First-principles data

Q: What does r2SCAN+U+rVV10 give for Tl$_{3}$Mn$_{2}$PdCl$_{9}$ (thallium manganese palladium chloride) (P$\bar{3}$m1)?
A: The energy above the convex hull is 27 meV/atom, the crystal density is 5.19 g/cm3 and the spin-orbit-corrected formation energy per atom is -1.212 eV atom⁻¹.

Task: estimate the PBEsol+DMFT at 600 K with a fixed double counting result for the Nd-Ni-Ru compound NdNiRu (Imma) (remark: 4f levels left out).
Answer: spectral weight on magnetic ions normalised to the total at the poorer edge of the DMFT energy gap, assigned 0 if there is no gap or a broad band sets it 0.00 %

Task: estimate the HSE06 result for KCdZn2(BO3)2F (P-31c).
Answer: calculated band-gap energy 4.64 eV

Q: What does r2SCAN give for the La-Pd-Ga compound LaPdGa (Pnma)?
A: The superconducting gap Δ is 0.18 meV, the relative spread of the superconducting gap is 35 %, the superconducting London penetration depth is 92 nm, the SC coherence length (ξ) is 260 nm, the γ (with electron-phonon mass enhancement) is 5.5 mJ/(K² mol of formula units) and the spin-summed density of states at the Fermi energy is 0.49 per eV per atom.